First-principles data

Crystal; Symmetry; Functional; Result
RuTa2W2; I4/mmm; r²SCAN; "intraband plasma frequency 4.73 eV; square root of the mean-square Fermi velocity 4.61 ×10⁵ m/s; ρ_0λ product 12.1 ×10⁻¹⁶ Ω m²; minimum unscreened plasma frequency 4.25 eV; maximum plasma frequency 4.95 eV; resistivity × MFP along the best axis 10.9 ×10⁻¹⁶ Ω m²"
Mn2Ni3Si; P63/mmc; r²SCAN; "intraband plasma frequency 2.53 eV; square root of the mean-square Fermi velocity 2.33 ×10⁵ m/s; ρ_0λ product 20.0 ×10⁻¹⁶ Ω m²; minimum unscreened plasma frequency 2.50 eV; maximum plasma frequency 2.60 eV; resistivity × MFP along the best axis 19.8 ×10⁻¹⁶ Ω m²"
HfMg3Rh4; P4/mmm; r²SCAN; "intraband plasma frequency 5.22 eV; square root of the mean-square Fermi velocity 6.72 ×10⁵ m/s; ρ_0λ product 12.5 ×10⁻¹⁶ Ω m²; minimum unscreened plasma frequency 5.11 eV; maximum plasma frequency 5.28 eV; resistivity × MFP along the best axis 12.1 ×10⁻¹⁶ Ω m²"
As3LiPd4Sr2; P-4m2; r²SCAN; "intraband plasma frequency 3.37 eV; square root of the mean-square Fermi velocity 4.45 ×10⁵ m/s; ρ_0λ product 20.4 ×10⁻¹⁶ Ω m²; minimum unscreened plasma frequency 2.72 eV; maximum plasma frequency 3.64 eV; resistivity × MFP along the best axis 16.8 ×10⁻¹⁶ Ω m²"
B2FeRh3Ru2Sc2; Pbam; r²SCAN; "intraband plasma frequency 2.88 eV; square root of the mean-square Fermi velocity 3.45 ×10⁵ m/s; ρ_0λ product 21.4 ×10⁻¹⁶ Ω m²; minimum unscreened plasma frequency 2.11 eV; maximum plasma frequency 3.81 eV; resistivity × MFP along the best axis 11.9 ×10⁻¹⁶ Ω m²"
AgNi6Y12; Im-3; r²SCAN; "intraband plasma frequency 1.24 eV; square root of the mean-square Fermi velocity 1.31 ×10⁵ m/s; ρ_0λ product 46.9 ×10⁻¹⁶ Ω m²; spin polarization of the current -8 %"
CaCe2Rb3S6; C2/m; r2SCAN+rVV10; "intraband plasma frequency 0.13 eV; square root of the mean-square Fermi velocity 0.11 ×10⁵ m/s; ρ_0λ product 375 ×10⁻¹⁶ Ω m²; minimum unscreened plasma frequency 0.02 eV; maximum plasma frequency 0.19 eV; resistivity × MFP along the best axis 170 ×10⁻¹⁶ Ω m²"
NiP2W; P63/mmc; r²SCAN; "intraband plasma frequency 3.50 eV; square root of the mean-square Fermi velocity 5.18 ×10⁵ m/s; ρ_0λ product 21.1 ×10⁻¹⁶ Ω m²; minimum unscreened plasma frequency 3.42 eV; maximum plasma frequency 3.65 eV; resistivity × MFP along the best axis 20.0 ×10⁻¹⁶ Ω m²"